Simulation summary

| crystal | symmetry | system | functional | remark | result |
|---|---|---|---|---|---|
| Fe₂SbS₃ | Pm | 121Sb nuclear gamma resonance (NGR) spectrum | DFT (r2SCAN) | - | Sb IS vs. InSb -1.39 mm/s; Sb quadrupole interaction eQV_zz 13.07 mm/s; V_zz(Sb) -29.8 ×10²¹ V/m²; asymmetry parameter of the electric field gradient at Sb 0.90 |
| Cs₂Na₂OAt₂ | I4/mmm | - | DFT-PBEsol | - | mean atomic volume 35.9 Å3/atom |
| TiNbTa₄ intermetallic | F4̄3m | - | DFT-PBEsol | - | bulk modulus B_0 179 GPa |
| Hf₀.₆₆Ta₀.₁₇Zr₀.₁₇O₂.₀₈₅ glass | - | - | r2SCAN+rVV10 | a learned potential made the glass; this method failed its lab check; its conductivities tend to be low | k_AF (T = 300 K) 0.824 W/m-K; thermal diffusivity κ/(ρc) at room temperature 0.333 mm²/s |
| Zn₂AsBr | I4̄2d | - | r2SCAN+rVV10 | - | energy above hull (E_hull) 17 meV/atom; E_coh per atom 2.46 eV/atom; ρ 4.85 g/cc |
| BaLi2Si | P63/mmc | - | DFT (r2SCAN) | - | DOS within ~0.2 eV of E_F 0.192 states/eV per atom |
| Ti₃Si (titanium silicide) | P4₂/n | at T = 600 K | DFT (r2SCAN) | - | cutoff frequency for 50% of the phonon heat transport 67 cm⁻¹; cutoff frequency for 90% of the phonon heat transport 149 cm⁻¹ |
| Nb₆Mo₅Ru intermetallic | Immm | - | DFT (r2SCAN) | - | real permittivity ε′ at 633 nm -3.9; imaginary part of the dielectric function at 633 nm 28 |